Computed values

Task: estimate the GGA-PBE result for Co<sub>3</sub>PrSi<sub>2</sub> in Imma, no. 74.
Answer: unit cell volume 341.5 Å³, number of atoms in the cell 24 and volume per atom 14.23 Å³

Task: estimate the r²SCAN result for Cu<sub>2</sub>YGe<sub>2</sub> in I4/mmm, no. 139.
Answer: unit cell volume (10 atoms) 166.9 Å³ and volume per atom 16.69 Å³

Q: What does GGA-PBE give for ordered SrZr<sub>0.5</sub>Hf<sub>0.5</sub>O<sub>3</sub> in Amm2, no. 38?
A: The unit cell volume is 288.0 Å³ and the number of atoms in the cell is 20.

Q: What does r²SCAN give for La2Ag5Zn12 in R-3m?
A: The unit cell volume (hexagonal axes) is 994.6 Å³ and the number of atoms in the cell is 57.

Q: What does GGA-PBEsol give for Rb<sub>2</sub>Cd<sub>2</sub>AsBi in P4mm, no. 99?
A: The unit cell volume (6 atoms) is 191.0 Å³.

Task: estimate the GGA-PBEsol result for ordered PbS<sub>0.5</sub>Se<sub>0.5</sub> in R-3m, no. 166.
Answer: unit cell volume (hexagonal axes) 323.0 Å³ and number of atoms in the cell 12

Q: What does GGA-PBEsol give for Cs3NaS4 in Immm?
A: The unit cell volume (16 atoms) is 538.0 Å³.

Task: estimate the MACE-MPA-0+D3(BJ) (machine-learned potential) result for C<sub>2</sub>H<sub>2</sub>Cl<sub>4</sub> in P2<sub>1</sub>/c, no. 14.
Answer: unit cell volume (16 atoms) 285.4 Å³

Task: estimate the r²SCAN result for ZnPd<sub>4</sub> in R-3m, no. 166.
Answer: unit cell volume (hexagonal axes) 220.1 Å³, number of atoms in the cell 15 and volume per atom 14.67 Å³

Q: What does SevenNet-0 (machine-learned potential) give for BC8 Sn?
A: The unit cell volume is 530.8 Å³ and the number of atoms in the cell is 16.

Q: What does PET-OMAD-S+D3(BJ) (machine-learned potential) give for Mg3CdSeTe3 in Amm2?
A: The unit cell volume (16 atoms) is 489.5 Å³.

Q: What does GGA-PBEsol give for LaCaSe<sub>2</sub> in P4/mmm, no. 123?
A: The unit cell volume is 105.7 Å³ and the number of formula units Z is 1.

Q: What does PET-OMAD-S (machine-learned potential) give for In5P3Sb2 in R3m?
A: The unit cell volume (hexagonal axes, 30 atoms) is 865.1 Å³.

Q: What does PET-MAD-S 1.6 (machine-learned potential) give for Heusler InNi<sub>2</sub>Mg in Fm-3m, no. 225?
A: The unit cell volume is 228.7 Å³ and the number of atoms in the cell is 16.

Task: estimate the r²SCAN result for SnZrTe in P4/nmm, no. 129.
Answer: unit cell volume 147.4 Å³ and number of formula units Z 2

Q: What does r2SCAN+U give for Cs3MoF8 in I-42m?
A: The unit cell volume (Z = 2) is 459.1 Å³.